CaN2Ni (space group P4/mmm) by DFT (r2SCAN) -> volume of the unit cell (Z = 1) 56.84 Å³, volume per atom 14.21 Å³
BaNO2Ta (space group Imma) by DFT (PBEsol) -> volume of the conventional unit cell 273.8 Å³, number of atoms in the cell 20, volume per atom 13.69 Å³
Al7SnSr2 (space group P-4m2) by DFT (r2SCAN) -> unit-cell volume (Z = 1) 233.5 Å³, volume per atom 23.35 Å³
delta-H2Zr (space group Fm-3m) by DFT (PBE) -> cell volume V (Z = 4) 110.5 Å³, volume per atom 9.207 Å³